| Compound | Symmetry | Method | Energy above the hull (EAH) [meV per atom] | Cohesive energy [eV per atom] | N(EF) [per eV per atom] | Sommerfeld parameter γ from the bare DOS at EF [mJ/(mol K²)] | D_calc [g/cm³] |
|---|---|---|---|---|---|---|---|
| Ti5CrGa2 | P-4m2 | DFT (r2SCAN) | 63 | 4.36 | 0.89 | 16.80 | 5.64 |